First-principles data

[r2SCAN+rVV10] Ba12Ga3O4 in Im-3: total magnetic moment = 0.00 μB per formula unit
[r2SCAN+U] AgCuRhO4 in Imma: magnetic moment = 1.00 μB/formula unit
[r2SCAN+rVV10] OsBr3Cl2 in P-1: magnetic moment per formula unit = 0.00 μB
[r2SCAN meta-GGA] Sr3SnS4 in Cmc21: net moment = 0.00 μB per formula unit
[HSE06 hybrid DFT] Na2SrAsH in P4/mbm: magnetic moment per formula unit = 0.00 μB
[r2SCAN meta-GGA] Li3CuF6 in Pna21: total magnetic moment = 2.0 μB/formula unit
[r2SCAN meta-GGA] La2SnO2 in I4/mmm: net magnetic moment = 0.00 μB per formula unit
[r2SCAN meta-GGA] CrMn3Te4 in P-3m1 (remark: not the ground state): net magnetic moment = 16.33 μB/formula unit
[HSE06 hybrid DFT] Lu4HfGe2O12 in C2/m: total spin moment = 0.00 μB per formula unit
[vdW-DF-C09] MoNi3Co2 in P-6m2 (remark: another spin order may be lower): net magnetic moment = 4.59 μB/formula unit
[DFT (PBEsol)] Ti3In4 in P4/mbm: total magnetic moment per formula unit = 0.00 μB
[DFT-LDA] TiNbFe4 in P63mc (remark: another spin order may be lower): total magnetic moment = 0.87 μB/formula unit
[r2SCAN meta-GGA] Mn5NiSi6 in P21: net moment = 0.00 μB/formula unit
[r2SCAN meta-GGA] T2-MgAl2C2 in P-3m1: magnetic moment = 0.00 μB per formula unit
[r2SCAN meta-GGA] niobium oxytrichloride in P-421m: total magnetic moment = 0.00 μB per formula unit
[r2SCAN meta-GGA] HfVW in Cmcm: net magnetic moment per formula unit = 0.00 μB
[DFT (PBEsol)] TiTa8 in I4/mmm: magnetic moment per formula unit = 0.00 μB
[r2SCAN meta-GGA] WGeAs in C2/m: magnetic moment = 0.00 μB per formula unit
[DFT (PBE)] La2MnAlO6 in P4/mmm (remark: other calculations of this phase find no net moment): total spin moment = 3.54 μB per formula unit
[DFT (PBE)] Sr4Fe3ZrO12 in Im-3: net moment per formula unit = 11.94 μB
[r2SCAN meta-GGA] LaLu4N5 in R-3m: total magnetic moment = 0.00 μB/formula unit
[r2SCAN meta-GGA] SrCrSnAs2 in R-3m (remark: the magnetic order is undecided): total spin moment = 4.0 μB/formula unit
[DFT (PBEsol)] Co2NiAl in I4/mmm (remark: another spin order may be lower): total spin moment = 2.77 μB per formula unit
[optB88-vdW] CrAl5 in P-62m (remark: another spin order may be lower): total magnetic moment per formula unit = 1.10 μB
[r2SCAN+SOC] triiron silicide in Fm-3m: net moment per formula unit = 6.63 μB
[vdW-DF-cx] Ti2PdAl3 in R-3m (remark: another spin order may be lower): magnetic moment = 1.53 μB per formula unit
[DFT (PBEsol)] MnPtAl in P63/mmc: net moment = 3.29 μB/formula unit
[r2SCAN+rVV10] Sc2SiS in I41/amd: magnetic moment per formula unit = 0.00 μB
[PBEsol+SOC] cubic perovskite barium ruthenate in Pm-3m (remark: doubtful): magnetic moment = 1.11 μB per formula unit
[r2SCAN meta-GGA] LiCu2O2 in Pnma: net moment = 0.00 μB/formula unit
[mBJ] Sr2Cu2Cr2TeS5 in Pm (remark: another spin order may be lower): net moment per formula unit = 6.0 μB
[r2SCAN meta-GGA] Ra2RuF8 in C2/m: net moment = 0.00 μB/formula unit